CaNbSi2O7 (space group No. 5), 600 K by DFT-r2SCAN => lattice thermal conductivity within one 100 nm grain (a) 2.4 W/(m K), lattice thermal conductivity within one 100 nm grain (b) 1.7 W/(m K), lattice thermal conductivity within one 100 nm grain (c) 2.3 W/(m K)
Gd2HfO5 (space group No. 62), 300 K by DFT-r2SCAN => lattice thermal conductivity within one 100 nm grain (a) 2.5 W/(m K), lattice thermal conductivity within one 100 nm grain (b) 5.6 W/(m K), lattice thermal conductivity within one 100 nm grain (c) 2.5 W/(m K)
AcCl3 (space group No. 176), 300 K by r2SCAN+rVV10 => lattice thermal conductivity within one 100 nm grain (a) 1.4 W/(m K), lattice thermal conductivity within one 100 nm grain (b) 1.4 W/(m K), lattice thermal conductivity within one 100 nm grain (c) 2.8 W/(m K)
Al(SO4)F (space group No. 15), 300 K by DFT-r2SCAN => lattice thermal conductivity within one 100 nm grain (a) 6.1 W/(m K), lattice thermal conductivity within one 100 nm grain (b) 5.9 W/(m K), lattice thermal conductivity within one 100 nm grain (c) 6.7 W/(m K)
SnMoO2 (space group P2/c), at 600 K by r2SCAN+U+rVV10 (remark: metallic, and in good metals electrons carry most of the heat; the lattice part leaves out scattering by electrons, so may be too high) => lattice thermal conductivity within one 100 nm grain (a) 1.9 W/(m K), lattice thermal conductivity within one 100 nm grain (b) 3.1 W/(m K), lattice thermal conductivity within one 100 nm grain (c) 3.4 W/(m K)
LuScO3 (space group No. 185), 600 K by DFT-r2SCAN => lattice thermal conductivity within one 100 nm grain (a) 3.7 W/(m K), lattice thermal conductivity within one 100 nm grain (b) 3.7 W/(m K), lattice thermal conductivity within one 100 nm grain (c) 2.8 W/(m K)
LiYW2O8 (space group No. 13), 300 K by DFT-r2SCAN => lattice thermal conductivity within one 100 nm grain (a) 2.3 W/(m K), lattice thermal conductivity within one 100 nm grain (b) 1.2 W/(m K), lattice thermal conductivity within one 100 nm grain (c) 1.8 W/(m K)
YP5 (space group P21/m), at 300 K by DFT-r2SCAN => lattice thermal conductivity within one 100 nm grain (a) 4.1 W/(m K), lattice thermal conductivity within one 100 nm grain (b) 6.8 W/(m K), lattice thermal conductivity within one 100 nm grain (c) 5.7 W/(m K)